With r2SCAN, we obtain for HgGe₂SnS₄ (Cmmm, no. 65) a unit-cell parameter a of 7.778 Å, a lattice parameter b of 11.13 Å, a unit-cell edge length c of 3.932 Å, a density of 5.782 g cm⁻³ and an average nearest-neighbor distance of 2.763 Å.